Simulation summary

## Ra2CeNbO6 [C2/m, monoclinic]
r²SCAN+U results
electron DOS mass m_de: 1.2 m₀
N_C (300 K): 3.2e+19 per cm³
spacing of the two lowest conduction bands in the spin channel of the CBM: 0.58 eV
energy distance to the bottom of the conduction band of opposite spin: 0.06 eV
density of states effective mass of holes: 33 m₀
N_V (300 K): 4.8e+21 per cm³

## barium molybdate (BaMoO4) [C2/m, monoclinic]
r²SCAN results
electron DOS mass m_de: 8.5 m₀
N_C (300 K): 6.2e+20 per cm³
E_CB2 − E_CB1: 0.00 eV
effective mass (holes): 15 m₀
density of states effective mass of holes: 11 m₀
N_V (300 K): 9.2e+20 per cm³

## AgMgGaTe3 [Cm]
r²SCAN+rVV10 results
electron DOS mass m_de: 0.29 m₀
N_C (300 K): 3.9e+18 per cm³
E_CB2 − E_CB1: 1.66 eV
effective mass (holes): 0.54 m₀
density of states effective mass of holes: 1.5 m₀
N_V (300 K): 4.8e+19 per cm³

## FrCa2Ta3O10 [P4/mmm, tetragonal]
r²SCAN results
electron DOS mass m_de: 0.88 m₀
N_C (300 K): 2.1e+19 per cm³
E_CB2 − E_CB1: 0.26 eV
effective mass (holes): 3.0 m₀
density of states effective mass of holes: 7.5 m₀
N_V (300 K): 5.1e+20 per cm³

## Cs3Ag2F9 [P-3m1]
r²SCAN results
electron DOS mass m_de: 7.9 m₀
N_C (300 K): 5.6e+20 per cm³
spacing of the two lowest conduction bands in the spin channel of the CBM: 0.17 eV
effective mass (holes): 9.2 m₀
density of states effective mass of holes: 11 m₀
N_V (300 K): 9.7e+20 per cm³

## Rb2NaU2O7 [Cmcm, orthorhombic]
r²SCAN+U results
electron DOS mass m_de: 27 m₀
N_C (300 K): 3.4e+21 per cm³
spacing of the two lowest conduction bands in the spin channel of the CBM: 0.00 eV
energy distance to the bottom of the conduction band of opposite spin: 0.04 eV
density of states effective mass of holes: 29 m₀
N_V (300 K): 4e+21 per cm³

## Rb3Ag(SeO4)2 [P-3m1, trigonal]
r²SCAN results
electron DOS mass m_de: 0.50 m₀
N_C (300 K): 8.8e+18 per cm³
E_CB2 − E_CB1: 1.75 eV
effective mass (holes): 5.1 m₀
density of states effective mass of holes: 15 m₀
N_V (300 K): 1.5e+21 per cm³

## SrPa2Se6 [P-31m, trigonal]
r²SCAN+rVV10 results
electron DOS mass m_de: 9.8 m₀
N_C (300 K): 7.7e+20 per cm³
E_CB2 − E_CB1: 0.01 eV
effective mass (holes): 1.7 m₀
density of states effective mass of holes: 3.6 m₀
N_V (300 K): 1.7e+20 per cm³

## Ca2CrVO6 [P21/c, monoclinic]
r²SCAN+U results
electron DOS mass m_de: 2.3 m₀
N_C (300 K): 8.6e+19 per cm³
spacing of the two lowest conduction bands in the spin channel of the CBM: 0.17 eV
effective mass (holes): 3.9 m₀
density of states effective mass of holes: 5.1 m₀
N_V (300 K): 2.9e+20 per cm³

## NiSi3P4 [I-42m, tetragonal]
r²SCAN results
electron DOS mass m_de: 1.3 m₀
N_C (300 K): 3.6e+19 per cm³
E_CB2 − E_CB1: 0.06 eV
effective mass (holes): 0.36 m₀
density of states effective mass of holes: 0.99 m₀
N_V (300 K): 2.5e+19 per cm³

## rock-salt strontium polonide
r²SCAN+rVV10 results
electron DOS mass m_de: 0.90 m₀
N_C (300 K): 2.1e+19 per cm³
E_CB2 − E_CB1: 1.99 eV
effective mass (holes): 0.59 m₀
density of states effective mass of holes: 1.1 m₀
N_V (300 K): 3.1e+19 per cm³

## Na3TiF7 [Cm, monoclinic]
r²SCAN results
electron DOS mass m_de: 28 m₀
N_C (300 K): 3.7e+21 per cm³
E_CB2 − E_CB1: 0.00 eV
effective mass (holes): 8.2 m₀
density of states effective mass of holes: 6.7 m₀
N_V (300 K): 4.3e+20 per cm³

## In4Sn3O12 [P-1]
r²SCAN results
electron DOS mass m_de: 0.20 m₀
N_C (300 K): 2.2e+18 per cm³
E_CB2 − E_CB1: 2.08 eV
effective mass (holes): 9.7 m₀
density of states effective mass of holes: 11 m₀
N_V (300 K): 8.9e+20 per cm³

## AcSeCl [Pnma, orthorhombic]
r²SCAN+rVV10 results
electron DOS mass m_de: 0.51 m₀
N_C (300 K): 9.1e+18 per cm³
E_CB2 − E_CB1: 0.95 eV
effective mass (holes): 1.0 m₀
density of states effective mass of holes: 1.3 m₀
N_V (300 K): 3.5e+19 per cm³

## sodium cuprate(III) (NaCuO2) [C2/m, monoclinic]
r²SCAN results
electron DOS mass m_de: 2.0 m₀
N_C (300 K): 7.3e+19 per cm³
effective mass (holes): 3.1 m₀
density of states effective mass of holes: 5.5 m₀
N_V (300 K): 3.2e+20 per cm³
VB1–VB2 splitting: 0.88 eV

## C10H7ClN4 [P-1, triclinic]
r²SCAN+rVV10 results
electron DOS mass m_de: 5.2 m₀
N_C (300 K): 3e+20 per cm³
E_CB2 − E_CB1: 0.04 eV
effective mass (holes): 5.1 m₀
density of states effective mass of holes: 6.1 m₀
N_V (300 K): 3.8e+20 per cm³

## CeYO2Se [Cm, monoclinic]
r²SCAN results
electron DOS mass m_de: 1.6 m₀
N_C (300 K): 5.1e+19 per cm³
spacing of the two lowest conduction bands in the spin channel of the CBM: 0.35 eV
energy distance to the bottom of the conduction band of opposite spin: 0.43 eV
density of states effective mass of holes: 24 m₀
N_V (300 K): 2.9e+21 per cm³

## BaPd2F6 [I4/mmm, tetragonal]
r²SCAN results
electron DOS mass m_de: 4.7 m₀
N_C (300 K): 2.6e+20 per cm³
spacing of the two lowest conduction bands in the spin channel of the CBM: 0.00 eV
effective mass (holes): 2.5 m₀
density of states effective mass of holes: 5.9 m₀
N_V (300 K): 3.6e+20 per cm³

## Be2I3Cl [Cm]
r²SCAN+rVV10 results
electron DOS mass m_de: 1.5 m₀
N_C (300 K): 4.5e+19 per cm³
E_CB2 − E_CB1: 0.18 eV
effective mass (holes): 2.6 m₀
density of states effective mass of holes: 2.7 m₀
N_V (300 K): 1.1e+20 per cm³

## NaCoRhF6 [P312, trigonal]
r²SCAN+U results
electron DOS mass m_de: 10 m₀
N_C (300 K): 8e+20 per cm³
spacing of the two lowest conduction bands in the spin channel of the CBM: 0.05 eV
energy distance to the bottom of the conduction band of opposite spin: 0.00 eV
effective mass (holes): 16 m₀
density of states effective mass of holes: 14 m₀

## Na2PbPuSe4 [P2/m, monoclinic]
r²SCAN+rVV10 results
electron DOS mass m_de: 17 m₀
N_C (300 K): 1.8e+21 per cm³
spacing of the two lowest conduction bands in the spin channel of the CBM: 0.02 eV
effective mass (holes): 1.2 m₀
density of states effective mass of holes: 3.0 m₀
N_V (300 K): 1.3e+20 per cm³

## Cs2AgAuH6 [I4/mmm, tetragonal]
r²SCAN results
electron DOS mass m_de: 2.7 m₀
N_C (300 K): 1.1e+20 per cm³
E_CB2 − E_CB1: 1.12 eV
effective mass (holes): 0.67 m₀
density of states effective mass of holes: 1.9 m₀
N_V (300 K): 6.4e+19 per cm³

## Tl6MgCl8 [Fm-3m, cubic]
r²SCAN+rVV10 results
electron DOS mass m_de: 0.33 m₀
N_C (300 K): 4.8e+18 per cm³
E_CB2 − E_CB1: 0.39 eV
effective mass (holes): 0.74 m₀
density of states effective mass of holes: 1.9 m₀
N_V (300 K): 6.5e+19 per cm³

## YCuOTe [P4/nmm, tetragonal]
r²SCAN results
electron DOS mass m_de: 3.5 m₀
N_C (300 K): 1.6e+20 per cm³
E_CB2 − E_CB1: 0.00 eV
effective mass (holes): 0.54 m₀
density of states effective mass of holes: 3.5 m₀
N_V (300 K): 1.7e+20 per cm³

## Mn3Fe2O8 [Pmn21, orthorhombic]
r²SCAN+U results
electron DOS mass m_de: 2.4 m₀
N_C (300 K): 9.4e+19 per cm³
spacing of the two lowest conduction bands in the spin channel of the CBM: 0.09 eV
energy distance to the bottom of the conduction band of opposite spin: 1.58 eV
effective mass (holes): 3.8 m₀
density of states effective mass of holes: 3.9 m₀

## Tl2RuCl2F4 [P-1, triclinic]
r²SCAN results
electron DOS mass m_de: 13 m₀
N_C (300 K): 1.2e+21 per cm³
spacing of the two lowest conduction bands in the spin channel of the CBM: 0.00 eV
effective mass (holes): 14 m₀
density of states effective mass of holes: 8.4 m₀
N_V (300 K): 6.1e+20 per cm³

## CaPbGeO5 [C2/c, monoclinic]
r²SCAN results
electron DOS mass m_de: 0.39 m₀
N_C (300 K): 6.2e+18 per cm³
E_CB2 − E_CB1: 2.35 eV
effective mass (holes): 2.1 m₀
density of states effective mass of holes: 5.0 m₀
N_V (300 K): 2.8e+20 per cm³

## Cd2Ga3CrO8 [R-3m, rhombohedral]
r²SCAN+U results
electron DOS mass m_de: 0.28 m₀
N_C (300 K): 3.7e+18 per cm³
spacing of the two lowest conduction bands in the spin channel of the CBM: 1.90 eV
effective mass (holes): 22 m₀
density of states effective mass of holes: 21 m₀
N_V (300 K): 2.5e+21 per cm³

## C30H20Cl2 [P-1, triclinic]
r²SCAN+rVV10 results
electron DOS mass m_de: 4.6 m₀
N_C (300 K): 2.4e+20 per cm³
E_CB2 − E_CB1: 0.80 eV
effective mass (holes): 3.9 m₀
density of states effective mass of holes: 4.8 m₀
N_V (300 K): 2.7e+20 per cm³

## Sr2MnNbO6 [I4/m]
r²SCAN+U results
electron DOS mass m_de: 0.57 m₀
N_C (300 K): 1.1e+19 per cm³
effective mass (holes): 0.76 m₀
density of states effective mass of holes: 2.9 m₀
N_V (300 K): 1.3e+20 per cm³

## C5H6N2OSe [P21/c]
r²SCAN+rVV10 results
electron DOS mass m_de: 5.9 m₀
N_C (300 K): 3.6e+20 per cm³
E_CB2 − E_CB1: 0.00 eV
effective mass (holes): 2.1 m₀
density of states effective mass of holes: 2.2 m₀
N_V (300 K): 8.2e+19 per cm³

## Sr3SbAs [P21/c]
r²SCAN+rVV10 results
electron DOS mass m_de: 0.24 m₀
N_C (300 K): 3e+18 per cm³
E_CB2 − E_CB1: 0.34 eV
effective mass (holes): 1.6 m₀
density of states effective mass of holes: 3.0 m₀
N_V (300 K): 1.3e+20 per cm³